At the DFT (PBE) level, BiCuSeO (space group P4/nmm, tetragonal) shows a volume of the unit cell (Z = 2) of 142.3 Å³.